formula, symmetry, case, functional, (0/+1) level relative to the valence band maximum [eV], (0/+1) level's depth below the conduction band minimum [eV], (-1/0) level relative to the valence band maximum [eV], (-1/0) level's depth below the conduction band minimum [eV]
kyanite (Al2SiO5), P-1, "Ti on Al's site, site 2i at 0.45 0.7 0.7", HSE, 3.41, 4.31, 6.03, 1.69